DFT results

According to PBEsol, rock-salt MgS (Fm-3m) (at 5 GPa) has a calculated band gap of 2.85 eV. According to r²SCAN, B2 AuMg ([001] axis strained uniaxially by -2.4%) has a calculated band gap of 0.00 eV. At the derived from a calculation of effective masses (r2SCAN on HSE06's structure, without spin-orbit coupling) level, geikielite (MgTiO3) (R-3) shows an n-type Nv*K* of 6.7. According to r2SCAN+U, Ca2MnVO6 (P21/c) has a net spin moment of 0.40 μ_B/atom. According to vdW-DF3-opt2, ScTeI (Pmmn, No. 59) has a crystallographic density Dx of 5.05 g/cm^3 and a formation energy ΔEcp relative to the most competing phases of 8 meV per atom. At the spin-polarised G₀W₀@r2SCAN (with PBEsol+U's spin-orbit coupling added) level, spinel MnFe2O4 (Fd-3m) (start: r²SCAN) shows a CBM spin splitting (G0W0+SOC, r²SCAN starting point) of 2.12 eV and an E(lowest empty d) − E_CBM (G₀W₀/r²SCAN + SOC) of 0.00 eV. According to HSE06, ScFeMnO4 (Imma, No. 74) has a calculated minimum direct band gap of 2.43 eV and a crystallographic density Dx of 4.54 g/cm^3. At the PET-OMAD-S (machine-learned potential) level, Ga2PSb (P-4m2, No. 115) shows an elastic constant C44 of 43.67 GPa, a Poisson's ratio (Voigt–Reuss–Hill average) of 0.265, an estimated Vickers hardness (empirical correlation) of 5.156 GPa, a longitudinal sound speed in the polycrystalline material of 4.594 km/s, an isotropic aggregate VS of 2.600 km/s and a Debye temperature from elastic constants of 298.4 K.